r²SCAN with HSE06 band edges predicts that the RuGa/4H-SiC(0001) interface (remark: this method failed its lab check) has a Schottky barrier height for electrons of 1.65 eV and a Schottky barrier height for holes of 1.48 eV.